Calculated properties

Crystal & Symmetry & Theory & Atomic volume [A^3/atom] \\
\hline
ordered MgSe$_{0.25}$S$_{0.25}$Te$_{0.5}$ & C2 & DFT-HSE06 & 28.6 \\